Task: estimate the r2SCAN meta-GGA result for PdAlO2 (space group P63/mmc).
Answer: conventional cell volume 82.88 Å³, number of atoms in the cell 8 and volume per atom 10.36 Å³

Task: estimate the HSE06 hybrid DFT result for BeCu₂Se₄Si (space group I4̄).
Answer: conventional cell volume (Z = 2) 317.8 Å³

Task: estimate the HISS result for AlBa₂Ir (space group R3m).
Answer: conventional cell volume (hexagonal axes) 446.9 Å³, number of atoms in the cell 12 and volume per atom 37.24 Å³

Task: estimate the MACE-MPA-0 (machine-learned potential) result for Al₃Ni₂Rh (space group C2/m).
Answer: conventional cell volume 303.7 Å³ and number of formula units Z 4

Q: What does r2SCAN+rVV10 give for half-Heusler LaPtBi (space group F-43m)?
A: The conventional cell volume is 329.0 Å³ and the number of atoms in the cell is 12.

Q: What does WC give for HfN (space group P-62m)?
A: The conventional cell volume is 75.40 Å³, the number of formula units Z is 3 and the volume per atom is 12.57 Å³.

Task: estimate the r2SCAN meta-GGA result for BaZnGa (space group Pmma).
Answer: conventional cell volume (12 atoms) 344.9 Å³

Q: What does r2SCAN meta-GGA give for NaPS (space group P2₁/m)?
A: The conventional cell volume (6 atoms) is 133.6 Å³ and the volume per atom is 22.27 Å³.

Q: What does GGA-PBEsol give for AlLaO₃ (space group I4/mcm)?
A: The conventional cell volume is 216.4 Å³ and the number of atoms in the cell is 20.

Task: estimate the r2SCAN meta-GGA result for TaW8 (space group R-3).
Answer: conventional cell volume (hexagonal axes, Z = 3) 434.4 Å³

Task: estimate the r2SCAN meta-GGA result for K₉O₉Rh₂ (space group C2/m).
Answer: conventional cell volume 733.6 Å³, number of formula units Z 2 and volume per atom 18.34 Å³

Q: What does HISS give for PdSn (space group P6₃/mmc)?
A: The conventional cell volume (4 atoms) is 79.43 Å³ and the volume per atom is 19.86 Å³.

Q: What does GGA-PBE give for B3 AlSb?
A: The conventional cell volume is 241.1 Å³ and the number of formula units Z is 4.

Task: estimate the r2SCAN+rVV10 result for Ir₇Mn (space group Fm3̄m).
Answer: conventional cell volume (Z = 4) 447.4 Å³

Q: What does r2SCAN+rVV10 give for PdSeS (space group Pca21)?
A: The conventional cell volume (12 atoms) is 246.1 Å³ and the volume per atom is 20.51 Å³.

Q: What does r2SCAN+D3(BJ)-ATM give for Ca₂O₄Zr (space group Pbam)?
A: The conventional cell volume (Z = 2) is 183.7 Å³.